First-principles data

Formula	Symmetry	Case	Theory	Remark	RPBE energy barrier for dissociative chemisorption of CO2(g) [eV]	RPBE activation energy for CO2* dissociation [eV]	RPBE energy of the CO2 dissociation transition state relative to the gas-phase molecule and clean surface [eV]
Ba2Pd3PtTl2In2	P-4m2	(112) face	RPBE	on (112), C next to Pt, O to Ba and In	0.58	1.14	0.58